Simulation summary

[optPBE-vdW] BaO6RhSe [No. 149]: volume of the unit cell = 133.0 Å³, number of atoms in the cell = 9, volume per atom = 14.78 Å³